DFT results

Task: estimate the DFT (r2SCAN) result for chalcopyrite InGaP2.
Answer: slope of Eg(T) at 300 K from lattice expansion alone -0.08 meV/K, thermal-expansion term of the zero-point band-gap renormalisation -31 meV and thermal expansion contribution to the band gap renormalization at 300 K (including zero-point expansion) -39 meV

Task: estimate the DFT (r2SCAN) result for PtIn6Ga2O8 (Fm-3m, No. 225).
Answer: temperature coefficient of the band gap at 300 K -0.70 meV/K, energy gap shift due to zero-point motion -323 meV, band-gap renormalisation ΔEg at T = 300 K -469 meV, change in band gap from 0 to 300 K -146 meV and average electronic dielectric constant 6.60

Task: estimate the DFT (r2SCAN) result for Cu2ZnSnS4 (I-4, No. 82).
Answer: phonon-induced slope of Eg(T) at 300 K without thermal expansion -0.12 meV/K, electron-phonon zero-point renormalization of the band gap (fixed lattice) -44 meV and fixed-lattice el-ph ΔEg(300 K) including ZPR -63 meV

Task: estimate the DFT (r2SCAN) result for Cu2ZnSiS4 (Pmn21).
Answer: phonon-induced slope of Eg(T) at 300 K without thermal expansion -0.28 meV/K, electron-phonon zero-point renormalization of the band gap (fixed lattice) -90 meV and fixed-lattice el-ph ΔEg(300 K) including ZPR -139 meV

Q: What does DFT (r2SCAN) give for LiGe2N3 (Cmc21)?
A: The phonon-induced slope of Eg(T) at 300 K without thermal expansion is -0.63 meV/K, the electron-phonon zero-point renormalization of the band gap (fixed lattice) is -345 meV and the fixed-lattice el-ph ΔEg(300 K) including ZPR is -442 meV.